{"compound": "Rh2La3Si3", "space_group": "Cmcm, No. 63", "method": "r²SCAN", "field gradient Vzz (Rh) [×10²¹ V/m²]": 4.51, "field gradient's asymmetry (Rh)": 0.38}
{"compound": "Y4SbTe3", "space_group": "I4/mmm, No. 139", "method": "r2SCAN+rVV10", "unscreened plasma energy of free electrons [eV]": 4.73, "least unscreened plasma energy over polarisations [eV]": 3.73, "lowest plasmon [eV]": 1.74, "width of clear window above plasmon [eV]": 0.00, "sunlight absorbed by an opaque piece [%]": 51, "daylight through a 10 nm film [%]": 69}